Formula & Space group & System & Functional & Remark & Electron effective mass [m_e] \\
\hline
FrKNaBi & P-3m1, trigonal & - & r²SCAN+rVV10 & - & 0.10 \\
LiMgSbO$_4$ & Imma, orthorhombic & - & r2SCAN meta-GGA & - & 0.42 \\
Ba$_4$SbPO & I4mm, tetragonal & - & r²SCAN+rVV10 & - & 0.29 \\
Mn(SCN)$_2$ & C2/m, monoclinic & - & r²SCAN+rVV10 & - & 1.90 \\
CaSnO$_3$ & R-3, rhombohedral & +0.75% shear, axes [0001] and [1-100] & GLLB-SC & - & 0.45 \\
HgBe$_4$SSe$_4$ & R3m, rhombohedral & - & r2SCAN meta-GGA & - & 0.31 \\
ordered Mg$_2$Si$_{0.5}$Ge$_{0.5}$O$_4$ & P3m1, trigonal & - & r2SCAN meta-GGA & - & 0.43 \\
C$_2$H$_{12}$N$_{12}$O$_4$ & C2/c, monoclinic & P = 1 GPa & DFT-LDA & - & 7.34 \\
C$_{18}$H$_{18}$ClNO & P-1, triclinic & - & r²SCAN+rVV10 & - & 5.30 \\
SnNb(PO$_4$)$_3$ & R3c, rhombohedral & - & r2SCAN meta-GGA & - & 2.90 \\
Sr$_6$ScAl(BO$_3$)$_6$ & R-3, rhombohedral & - & r2SCAN meta-GGA & - & 40.00 \\
ZrS2 & R-3m & sheet, 3 layers & N12 & - & 0.52 \\
RbLiH2Cl4 & I222 & - & TASK & doubtful & 2.53 \\
MnVF$_6$ & P-1, triclinic & - & r²SCAN+U & - & 12.00 \\
CoFeCrO$_4$ & P4$_1$, tetragonal & - & r²SCAN+U & - & 14.00 \\
ordered Sn$_{0.75}$Si$_{0.25}$O$_2$ & P3, trigonal & - & DFT (PBEsol) & - & 0.48 \\